At the r2SCAN meta-GGA level, La2TiPt3Ge4 in #115 shows an interband ε_2 at 3 eV of 11 and an interband ε_2 at 5 eV of 8.8.
According to r2SCAN meta-GGA, Mg2Rh5ZnSi2 in #127 has an interband ε_2 at 0.5 eV of 79, an interband ε_2 at 0.75 eV of 48, an interband ε_2 at 1 eV of 32, an interband ε_2 at 1.25 eV of 23, an interband ε_2 at 1.5 eV of 19 and an interband ε_2 at 2 eV of 17.